DFT results

Within r2SCAN + SOC, CB electrons in MgZnTeSe (R3m, rhombohedral) is found to have a peak thermoelectric power factor per relaxation time at 300 K of 5.9 ×10¹⁰ W/(m K² s), a peak thermoelectric power factor per relaxation time at 600 K of 22 ×10¹⁰ W/(m K² s) and a peak thermoelectric power factor per relaxation time at 900 K of 49 ×10¹⁰ W/(m K² s). Within HSE06 + SOC, valence-band holes in ordered In₀.₈₇₅Al₀.₁₂₅P (F-43m, cubic) is found to have a peak τ-scaled power factor σS²/τ at 300 K under the constraint abs(S) ≥ 100 μV K⁻¹ of 14 ×10¹⁰ W/(m K² s). CB electrons in CuAlHfS₄ (Imma, orthorhombic) was studied in r2SCAN + SOC (remark: The undoped crystal's own electrons and holes change the coefficient by 10 μV/K or more up to 10¹⁸ per cm³ at 600 K and up to 10¹⁹ at 900 K, and the second set's often at heavier doping and lower temperature too. Those values hang on the gap, and on giving electrons and holes the same relaxation time. r2SCAN usually makes a gap too narrow. HSE06 gives these bands a gap of 1.08 eV), where its peak τ-scaled power factor σS²/τ at 300 K under the constraint abs(S) ≥ 100 μV K⁻¹ equals 2.2 ×10¹⁰ W/(m K² s), its peak τ-scaled power factor σS²/τ at 600 K under the constraint abs(S) ≥ 100 μV K⁻¹ equals 7.0 ×10¹⁰ W/(m K² s) and its peak τ-scaled power factor σS²/τ at 900 K under the constraint abs(S) ≥ 100 μV K⁻¹ equals 19 ×10¹⁰ W/(m K² s). Within HSE06 + SOC, valence-band holes in Ba₂SrWO₆ (R-3, rhombohedral) is found to have a peak thermoelectric power factor per relaxation time at 300 K of 28 ×10¹⁰ W/(m K² s), a peak thermoelectric power factor per relaxation time at 600 K of 30 ×10¹⁰ W/(m K² s) and a peak thermoelectric power factor per relaxation time at 900 K of 32 ×10¹⁰ W/(m K² s). Within r2SCAN + SOC, CB electrons in Zn₂TiO₄ (Imma, orthorhombic) is found to have a peak thermoelectric power factor per relaxation time at 300 K of 5.0 ×10¹⁰ W/(m K² s), a peak thermoelectric power factor per relaxation time at 600 K of 15 ×10¹⁰ W/(m K² s) and a peak thermoelectric power factor per relaxation time at 900 K of 25 ×10¹⁰ W/(m K² s). Holes in MgBeS2 (Cm) was studied in r2SCAN + SOC, where its peak thermoelectric power factor per relaxation time at 300 K equals 10 ×10¹⁰ W/(m K² s), its peak thermoelectric power factor per relaxation time at 600 K equals 27 ×10¹⁰ W/(m K² s) and its peak thermoelectric power factor per relaxation time at 900 K equals 48 ×10¹⁰ W/(m K² s). Within r2SCAN + SOC, valence-band holes in SrCu₂GeS₄ (P3₂21, trigonal) is found to have a peak thermoelectric power factor per relaxation time at 300 K of 4.7 ×10¹⁰ W/(m K² s), a peak thermoelectric power factor per relaxation time at 600 K of 10 ×10¹⁰ W/(m K² s) and a peak thermoelectric power factor per relaxation time at 900 K of 15 ×10¹⁰ W/(m K² s). Within r2SCAN + SOC, CB electrons in Lu₃TaO₇ (P-1, triclinic) is found to have a peak thermoelectric power factor per relaxation time at 300 K of 9.3 ×10¹⁰ W/(m K² s), a peak thermoelectric power factor per relaxation time at 600 K of 17 ×10¹⁰ W/(m K² s) and a peak thermoelectric power factor per relaxation time at 900 K of 21 ×10¹⁰ W/(m K² s). Valence-band holes in C₇H₉N₂NaO₆ (P-1, triclinic) was studied in r2SCAN + SOC (remark: The undoped crystal's own electrons and holes change the coefficient by 10 μV/K or more up to 10¹⁸ per cm³ at 900 K, and the second set's often at heavier doping and lower temperature too. Those values hang on the gap, and on giving electrons and holes the same relaxation time. r2SCAN usually makes a gap too narrow. HSE06 gives these bands a gap of 2.17 eV; The holes are so heavy that they may hop rather than move in bands, which the calculation assumes), where its peak thermoelectric power factor per relaxation time at 300 K equals 7.2 ×10¹⁰ W/(m K² s), its peak thermoelectric power factor per relaxation time at 600 K equals 11 ×10¹⁰ W/(m K² s) and its peak thermoelectric power factor per relaxation time at 900 K equals 13 ×10¹⁰ W/(m K² s). CB electrons in SbAsSe₃ (P2₁/m, monoclinic) was studied in r2SCAN + SOC (remark: The undoped crystal's own electrons and holes change the coefficient by 10 μV/K or more up to 10¹⁹ per cm³ at 600 K and up to 10²⁰ at 900 K, and the second set's often at heavier doping and lower temperature too. Those values hang on the gap, and on giving electrons and holes the same relaxation time. r2SCAN usually makes a gap too narrow. HSE06 gives these bands a gap of 0.54 eV), where its peak thermoelectric power factor per relaxation time at 300 K equals 14 ×10¹⁰ W/(m K² s), its peak thermoelectric power factor per relaxation time at 600 K equals 34 ×10¹⁰ W/(m K² s) and its peak thermoelectric power factor per relaxation time at 900 K equals 49 ×10¹⁰ W/(m K² s). Electrons in Be2(BO3)F (R-3c) was studied in r2SCAN + SOC, where its peak thermoelectric power factor per relaxation time at 600 K equals 9.4 ×10¹⁰ W/(m K² s) and its peak thermoelectric power factor per relaxation time at 900 K equals 17 ×10¹⁰ W/(m K² s). Within HSE06 + SOC, CB electrons in MgCd₂ZnTe₄ (I-4, tetragonal) is found to have a peak τ-scaled power factor σS²/τ at 900 K under the constraint abs(S) ≥ 100 μV K⁻¹ of 7.5 ×10¹⁰ W/(m K² s). Electrons in C14H16N2O8Zn (P-1) was studied in r2SCAN + SOC, where its peak thermoelectric power factor per relaxation time at 300 K equals 7.4 ×10¹⁰ W/(m K² s), its peak thermoelectric power factor per relaxation time at 600 K equals 11 ×10¹⁰ W/(m K² s) and its peak thermoelectric power factor per relaxation time at 900 K equals 11 ×10¹⁰ W/(m K² s). Within r2SCAN + SOC, valence-band holes in high-pressure clinoenstatite (MgSiO₃) is found to have a peak thermoelectric power factor per relaxation time at 300 K of 20 ×10¹⁰ W/(m K² s), a peak thermoelectric power factor per relaxation time at 600 K of 33 ×10¹⁰ W/(m K² s) and a peak thermoelectric power factor per relaxation time at 900 K of 35 ×10¹⁰ W/(m K² s). Within r2SCAN + SOC, CB electrons in alpha-BeO is found to have a peak thermoelectric power factor per relaxation time at 300 K of 3.2 ×10¹⁰ W/(m K² s), a peak thermoelectric power factor per relaxation time at 600 K of 8.8 ×10¹⁰ W/(m K² s) and a peak thermoelectric power factor per relaxation time at 900 K of 16 ×10¹⁰ W/(m K² s). Within r2SCAN + SOC, valence-band holes in Ge(SeO₃)₂ (P2₁/c, monoclinic) (remark: The holes are so heavy that they may hop rather than move in bands, which the calculation assumes) is found to have a peak thermoelectric power factor per relaxation time at 300 K of 13 ×10¹⁰ W/(m K² s), a peak thermoelectric power factor per relaxation time at 600 K of 16 ×10¹⁰ W/(m K² s) and a peak thermoelectric power factor per relaxation time at 900 K of 16 ×10¹⁰ W/(m K² s). Within HSE06 + SOC, CB electrons in AgBiZnO₄ (Imma, orthorhombic) is found to have a peak thermoelectric power factor per relaxation time at 300 K of 2.1 ×10¹⁰ W/(m K² s), a peak thermoelectric power factor per relaxation time at 600 K of 5.7 ×10¹⁰ W/(m K² s) and a peak thermoelectric power factor per relaxation time at 900 K of 10 ×10¹⁰ W/(m K² s). Within r2SCAN + SOC, valence-band holes in BeZnSn₂As₄ (I-42m, tetragonal) (remark: The undoped crystal's own electrons and holes change the coefficient by 10 μV/K or more up to 10¹⁸ per cm³ at 600 K and up to 10¹⁹ at 900 K, and the second set's often at heavier doping and lower temperature too. Those values, of which some even have their sign reversed, hang on the gap, and on giving electrons and holes the same relaxation time. r2SCAN usually makes a gap too narrow. HSE06 gives these bands a gap of 0.73 eV) is found to have a peak thermoelectric power factor per relaxation time at 300 K of 8.0 ×10¹⁰ W/(m K² s), a peak thermoelectric power factor per relaxation time at 600 K of 28 ×10¹⁰ W/(m K² s) and a peak thermoelectric power factor per relaxation time at 900 K of 53 ×10¹⁰ W/(m K² s). Valence-band holes in Sr₃SeO₆ (P2₁/c, monoclinic) was studied in HSE06 + SOC (remark: The holes are so heavy that they may hop rather than move in bands, which the calculation assumes), where its peak thermoelectric power factor per relaxation time at 600 K equals 11 ×10¹⁰ W/(m K² s) and its peak thermoelectric power factor per relaxation time at 900 K equals 14 ×10¹⁰ W/(m K² s). Within r2SCAN + SOC, electrons in kesterite Cu2ZnSnSe4 (I-4) (remark: The undoped crystal's own electrons and holes change the coefficient by 10 μV/K or more up to 10¹⁸ per cm³ at 300 K, up to 10¹⁹ at 600 K and up to 10¹⁹ at 900 K, and the second set's often at heavier doping and lower temperature too. Those values hang on the gap, and on giving electrons and holes the same relaxation time. r2SCAN usually makes a gap too narrow. HSE06 gives these bands a gap of 0.75 eV) is found to have a peak τ-scaled power factor σS²/τ at 300 K under the constraint abs(S) ≥ 100 μV K⁻¹ of 0.44 ×10¹⁰ W/(m K² s) and a peak τ-scaled power factor σS²/τ at 600 K under the constraint abs(S) ≥ 100 μV K⁻¹ of 12 ×10¹⁰ W/(m K² s). Within r2SCAN + SOC, holes in AgBi3S5 (C2/m) (remark: The undoped crystal's own electrons and holes change the coefficient by 10 μV/K or more up to 10¹⁹ per cm³ at 600 K and up to 10²⁰ at 900 K, and the second set's often at heavier doping and lower temperature too. Those values, of which some even have their sign reversed, hang on the gap, and on giving electrons and holes the same relaxation time. r2SCAN usually makes a gap too narrow) is found to have a peak thermoelectric power factor per relaxation time at 300 K of 14 ×10¹⁰ W/(m K² s), a peak thermoelectric power factor per relaxation time at 600 K of 28 ×10¹⁰ W/(m K² s) and a peak thermoelectric power factor per relaxation time at 900 K of 36 ×10¹⁰ W/(m K² s). Within HSE06 + SOC, valence-band holes in Ba₂Cu₂TeSF₂ (P4mm, tetragonal) is found to have a peak τ-scaled power factor σS²/τ at 600 K under the constraint abs(S) ≥ 100 μV K⁻¹ of 16 ×10¹⁰ W/(m K² s). Within HSE06 + SOC, CB electrons in ordered Mg₂Sn₀.₅Ge₀.₅ (R-3m, rhombohedral) is found to have a peak thermoelectric power factor per relaxation time at 300 K of 18 ×10¹⁰ W/(m K² s), a peak thermoelectric power factor per relaxation time at 600 K of 63 ×10¹⁰ W/(m K² s) and a peak thermoelectric power factor per relaxation time at 900 K of 120 ×10¹⁰ W/(m K² s). Holes in chalcopyrite MgSiP2 (I-42d) was studied in r2SCAN + SOC, where its peak thermoelectric power factor per relaxation time at 300 K equals 32 ×10¹⁰ W/(m K² s), its peak thermoelectric power factor per relaxation time at 600 K equals 55 ×10¹⁰ W/(m K² s) and its peak thermoelectric power factor per relaxation time at 900 K equals 65 ×10¹⁰ W/(m K² s).